Simulation summary

ScHf4Zr4 (#139) by r2SCAN → interband contribution to ε_2 at 3 eV 12, interband contribution to ε_2 at 5 eV 7.7
YPdCuZn (#160) by r2SCAN → interband contribution to ε_2 at 0.5 eV 65, interband contribution to ε_2 at 0.75 eV 35, interband contribution to ε_2 at 1 eV 22, interband contribution to ε_2 at 1.25 eV 15, interband contribution to ε_2 at 1.5 eV 12, interband contribution to ε_2 at 2 eV 9.2
Sc4Rh3Ir (#139) by r2SCAN → interband contribution to ε_2 at 0.5 eV 113, interband contribution to ε_2 at 0.75 eV 70, interband contribution to ε_2 at 1 eV 43, interband contribution to ε_2 at 1.25 eV 27, interband contribution to ε_2 at 1.5 eV 19, interband contribution to ε_2 at 2 eV 9.8
La4Pt3Te (#194) by r2SCAN → interband contribution to ε_2 at 3 eV 9.2, interband contribution to ε_2 at 5 eV 6.4
Ti5Ta5Mo2 (#12) by r2SCAN → interband contribution to ε_2 at 0.5 eV 147, interband contribution to ε_2 at 0.75 eV 82, interband contribution to ε_2 at 1 eV 51, interband contribution to ε_2 at 1.25 eV 31, interband contribution to ε_2 at 1.5 eV 23, interband contribution to ε_2 at 2 eV 14
Rh3SnH (#221) by r2SCAN → interband contribution to ε_2 at 0.5 eV 22, interband contribution to ε_2 at 0.75 eV 31, interband contribution to ε_2 at 1 eV 34, interband contribution to ε_2 at 1.25 eV 35, interband contribution to ε_2 at 1.5 eV 28, interband contribution to ε_2 at 2 eV 39
SrIn3Al (I4mm) by r2SCAN → interband contribution to ε_2 at 3 eV 16, interband contribution to ε_2 at 5 eV 3.6
Ba3Al2Sn4 (#12) by r2SCAN → interband contribution to ε_2 at 0.5 eV 9.5, interband contribution to ε_2 at 0.75 eV 9.6, interband contribution to ε_2 at 1 eV 19, interband contribution to ε_2 at 1.25 eV 23, interband contribution to ε_2 at 1.5 eV 20, interband contribution to ε_2 at 2 eV 19
TaMo3Ga2C2 (#156) by r2SCAN → interband contribution to ε_2 at 0.5 eV 39, interband contribution to ε_2 at 0.75 eV 33, interband contribution to ε_2 at 1 eV 44, interband contribution to ε_2 at 1.25 eV 38, interband contribution to ε_2 at 1.5 eV 24, interband contribution to ε_2 at 2 eV 16
Ca5Ir2Bi (#140) by r2SCAN → interband contribution to ε_2 at 0.5 eV 37, interband contribution to ε_2 at 0.75 eV 22, interband contribution to ε_2 at 1 eV 20, interband contribution to ε_2 at 1.25 eV 14, interband contribution to ε_2 at 1.5 eV 8.6, interband contribution to ε_2 at 2 eV 9.7
CrB-type YSi by r2SCAN → interband contribution to ε_2 at 3 eV 14, interband contribution to ε_2 at 5 eV 8.7
Cu3Au5 (#123) by r2SCAN → interband contribution to ε_2 at 3 eV 7.7, interband contribution to ε_2 at 5 eV 4.9
Y6PdAl2 (#136) by r2SCAN → interband contribution to ε_2 at 3 eV 8.6, interband contribution to ε_2 at 5 eV 5.3
Fe7Ir (#123) by r2SCAN → interband contribution to ε_2 at 3 eV 16, interband contribution to ε_2 at 5 eV 6.5
Zn2SnSb2 (#108) by r2SCAN+rVV10 → interband contribution to ε_2 at 3 eV 21, interband contribution to ε_2 at 5 eV 6.3
TaCrMn4 (F-43m) by r2SCAN → interband contribution to ε_2 at 0.5 eV 106, interband contribution to ε_2 at 0.75 eV 51, interband contribution to ε_2 at 1 eV 49, interband contribution to ε_2 at 1.25 eV 47, interband contribution to ε_2 at 1.5 eV 40, interband contribution to ε_2 at 2 eV 26
Rh4Pt2Sn2B (#139) by r2SCAN → interband contribution to ε_2 at 0.5 eV 22, interband contribution to ε_2 at 0.75 eV 19, interband contribution to ε_2 at 1 eV 21, interband contribution to ε_2 at 1.25 eV 40, interband contribution to ε_2 at 1.5 eV 64, interband contribution to ε_2 at 2 eV 33
Ca2Zn2Sn (#65) by r2SCAN → interband contribution to ε_2 at 0.5 eV 28, interband contribution to ε_2 at 0.75 eV 21, interband contribution to ε_2 at 1 eV 18, interband contribution to ε_2 at 1.25 eV 19, interband contribution to ε_2 at 1.5 eV 28, interband contribution to ε_2 at 2 eV 12
Ni2MnGe (Cmcm) by r2SCAN → interband contribution to ε_2 at 0.5 eV 28, interband contribution to ε_2 at 0.75 eV 29, interband contribution to ε_2 at 1 eV 32, interband contribution to ε_2 at 1.25 eV 26, interband contribution to ε_2 at 1.5 eV 24, interband contribution to ε_2 at 2 eV 19
Ti3MoIr2 (#123) by r2SCAN → interband contribution to ε_2 at 3 eV 19, interband contribution to ε_2 at 5 eV 15
ZrTiAl2 (P4/mmm) by r2SCAN → interband contribution to ε_2 at 3 eV 14, interband contribution to ε_2 at 5 eV 11
Mo5N6 (#193) by r2SCAN → interband contribution to ε_2 at 0.5 eV 24, interband contribution to ε_2 at 0.75 eV 14, interband contribution to ε_2 at 1 eV 16, interband contribution to ε_2 at 1.25 eV 21, interband contribution to ε_2 at 1.5 eV 23, interband contribution to ε_2 at 2 eV 22
La2Ir4AuGe3 (#115) by r2SCAN → interband contribution to ε_2 at 3 eV 13, interband contribution to ε_2 at 5 eV 8.3
NiCu6Zn12 (#148) by r2SCAN → interband contribution to ε_2 at 0.5 eV 84, interband contribution to ε_2 at 0.75 eV 48, interband contribution to ε_2 at 1 eV 36, interband contribution to ε_2 at 1.25 eV 32, interband contribution to ε_2 at 1.5 eV 29, interband contribution to ε_2 at 2 eV 30
CaAuBi2 (P4/nmm) by r2SCAN+rVV10 → interband contribution to ε_2 at 0.5 eV 127, interband contribution to ε_2 at 0.75 eV 66, interband contribution to ε_2 at 1 eV 45, interband contribution to ε_2 at 1.25 eV 26, interband contribution to ε_2 at 1.5 eV 15, interband contribution to ε_2 at 2 eV 16
NiIrSi (#62) by r2SCAN → interband contribution to ε_2 at 3 eV 14, interband contribution to ε_2 at 5 eV 8.5
Ga14AlSn (#123) by r2SCAN → interband contribution to ε_2 at 3 eV 4.6, interband contribution to ε_2 at 5 eV 0.90
LaPd3Ge (#63) by r2SCAN → interband contribution to ε_2 at 3 eV 12, interband contribution to ε_2 at 5 eV 6.7
CaAg2SnSe4 (Imma) by r2SCAN → interband contribution to ε_2 at 0.5 eV 14, interband contribution to ε_2 at 0.75 eV 7.9, interband contribution to ε_2 at 1 eV 5.0, interband contribution to ε_2 at 1.25 eV 4.5, interband contribution to ε_2 at 1.5 eV 3.8, interband contribution to ε_2 at 2 eV 5.9
BaYMg2Au4 (#166) by r2SCAN → interband contribution to ε_2 at 3 eV 6.1, interband contribution to ε_2 at 5 eV 5.1
Ba2Cu6As5 (#139) by r2SCAN → interband contribution to ε_2 at 3 eV 7.4, interband contribution to ε_2 at 5 eV 8.8
MoSb2Se (#14) by r2SCAN → interband contribution to ε_2 at 0.5 eV 19, interband contribution to ε_2 at 0.75 eV 7.3, interband contribution to ε_2 at 1 eV 4.3, interband contribution to ε_2 at 1.25 eV 7.9, interband contribution to ε_2 at 1.5 eV 11, interband contribution to ε_2 at 2 eV 17